r2SCAN+rVV10 with HSE06 band edges run on RbMnF3(100)/InAs(100) interface finished: valence offset (film less substrate) = -1.95 eV, conduction offset (film less substrate) = 3.25 eV
r2SCAN+rVV10 with HSE06 band edges run on SrTa2O6(100)/MgSe(100) interface finished: valence offset (film less substrate) = -3.64 eV, conduction offset (film less substrate) = -1.37 eV
r2SCAN+rVV10 with HSE06 band edges run on Fm-3m TmN(100) on R-3c Al2O3(0001) (remark: 4f levels left out) finished: valence offset (film less substrate) = 3.80 eV, conduction offset (film less substrate) = -3.46 eV
r2SCAN+rVV10 with HSE06 band edges run on P4/nmm NaMgAs(101) on Immm Sr2PdO3(101) finished: valence offset (film less substrate) = 1.01 eV, conduction offset (film less substrate) = 0.74 eV
r2SCAN+rVV10 with HSE06 band edges run on R-3m RbYS2(10-11) on Pmc21 ScAlN2(010) [wurtzite (10-10)] finished: valence offset (film less substrate) = -0.58 eV, conduction offset (film less substrate) = -1.57 eV
r2SCAN+rVV10 with HSE06 band edges run on Si3Ge(112) [diamond structure (110)]/InGaP2(100) [zincblende (110)] interface, lattice match 2 (remark: not checked against measurements) finished: valence offset (film less substrate) = 0.35 eV, conduction offset (film less substrate) = -0.60 eV
r2SCAN+rVV10 with HSE06 band edges run on P63/mmc BaAgSb(0001) on Fm-3m SrF2(111) finished: valence offset (film less substrate) = 8.48 eV, conduction offset (film less substrate) = -0.241 eV
r2SCAN+rVV10 with HSE06 band edges run on CdTe(100)/ThOS(001) interface finished: valence offset (film less substrate) = 1.80 eV, conduction offset (film less substrate) = 1.25 eV
r2SCAN+rVV10 with HSE06 band edges run on RbF(100)/SnO2(100) interface finished: valence offset (film less substrate) = 1.52 eV, conduction offset (film less substrate) = 6.41 eV
r2SCAN+rVV10 with HSE06 band edges run on P2/c InTaO4(010) on P21/c TaON(100) finished: valence offset (film less substrate) = -1.76 eV, conduction offset (film less substrate) = 0.526 eV
r2SCAN+rVV10 with HSE06 band edges run on BaTe2(112)/B(11-20) interface finished: valence offset (film less substrate) = -0.56 eV, conduction offset (film less substrate) = -1.54 eV
r2SCAN+rVV10 with HSE06 band edges run on AlGaN2(010) [wurtzite (10-10)]/MgSiN2(100) interface finished: valence offset (film less substrate) = 0.28 eV, conduction offset (film less substrate) = -0.92 eV
r2SCAN+rVV10 with HSE06 band edges run on ThO2(110)/AlAs(110) interface finished: valence offset (film less substrate) = -3.29 eV, conduction offset (film less substrate) = 0.760 eV
r2SCAN+rVV10 with HSE06 band edges run on I-42d CuGaTe2(110) on I-42d CdSnP2(110) (remark: not checked against measurements) finished: valence offset (film less substrate) = 0.52 eV, conduction offset (film less substrate) = 0.52 eV
r2SCAN+rVV10 with HSE06 band edges run on Rb2O(111)/hexagonal CdS(0001)A interface finished: valence offset (film less substrate) = 0.13 eV, conduction offset (film less substrate) = 0.68 eV
r2SCAN+rVV10 run on InGaAs2(100) [zincblende (110)]/GaSb(110) interface (remark: not checked against measurements) finished: valence offset (film less substrate) = -0.55 eV, conduction offset (film less substrate) = -0.61 eV
r2SCAN+rVV10 with HSE06 band edges run on P42/nmc HfO2(001) on Pmc21 AlInN2(100) [wurtzite (11-20)] finished: valence offset (film less substrate) = -1.69 eV, conduction offset (film less substrate) = 2.10 eV
r2SCAN+rVV10 with HSE06 band edges run on K2Se(111)/Sr2Ge(100) interface finished: valence offset (film less substrate) = -3.05 eV, conduction offset (film less substrate) = -0.878 eV
r2SCAN+rVV10 with HSE06 band edges run on InAs(100)/Cu2ZnSiTe4(001) interface finished: valence offset (film less substrate) = 0.52 eV, conduction offset (film less substrate) = -0.07 eV
r2SCAN+rVV10 with HSE06 band edges run on Pnma Ca2Ge(011) on I4/mcm Ba3SiO5(112) finished: valence offset (film less substrate) = 3.99 eV, conduction offset (film less substrate) = -0.26 eV
r2SCAN+rVV10 with HSE06 band edges run on F-43m GaAs(110) on P63/mmc MoSe2(0001) finished: valence offset (film less substrate) = 0.13 eV, conduction offset (film less substrate) = 0.03 eV
r2SCAN+rVV10 with HSE06 band edges run on P21/m HfS3(001) on Fd-3m Ca2Nb2O7(110) finished: valence offset (film less substrate) = -0.784 eV, conduction offset (film less substrate) = -1.77 eV
r2SCAN+rVV10 with HSE06 band edges run on ZnGeN2(010)/cubic ZnS(100) interface finished: valence offset (film less substrate) = 0.17 eV, conduction offset (film less substrate) = 0.03 eV
r2SCAN+rVV10 with HSE06 band edges run on Pnma Ca2Ge(100) on Pnma Ca2Si(100), fit 2 finished: valence offset (film less substrate) = 0.106 eV, conduction offset (film less substrate) = 0.124 eV
r2SCAN+rVV10 with HSE06 band edges run on CaO2(001)/AlGaN2(010) [wurtzite (10-10)] interface finished: valence offset (film less substrate) = -0.04 eV
r2SCAN+rVV10 with HSE06 band edges run on LaN(100)/MgSe(100) interface finished: valence offset (film less substrate) = -0.620 eV, conduction offset (film less substrate) = -2.51 eV
r2SCAN+rVV10 with HSE06 band edges run on Cu3VS4(100)/TiO2(112) [I41/amd] interface finished: valence offset (film less substrate) = 2.61 eV, conduction offset (film less substrate) = 1.02 eV
r2SCAN+rVV10 with HSE06 band edges run on TlInS2(0001)/MoSe2(0001) interface finished: valence offset (film less substrate) = 0.97 eV, conduction offset (film less substrate) = 0.36 eV
r2SCAN+rVV10 with HSE06 band edges run on Pnma La2TiO5(001) on P-4m2 Si3Ge(112) [diamond structure (110)] finished: valence offset (film less substrate) = -3.51 eV, conduction offset (film less substrate) = 0.76 eV
r2SCAN+rVV10 with HSE06 band edges run on Cu3NbSe4(100)/Cu3TaSe4(100) interface finished: valence offset (film less substrate) = 0.0115 eV, conduction offset (film less substrate) = -0.235 eV
r2SCAN+rVV10 with HSE06 band edges run on P63/mmc CuAlO2(10-10) on P-4m2 Si3Ge(110) [diamond structure (100)] finished: valence offset (film less substrate) = -1.54 eV, conduction offset (film less substrate) = 1.14 eV
r2SCAN+rVV10 with HSE06 band edges run on Sr3P4(100)/PtP2(100) interface, lattice match 2 finished: valence offset (film less substrate) = 0.213 eV, conduction offset (film less substrate) = -0.0434 eV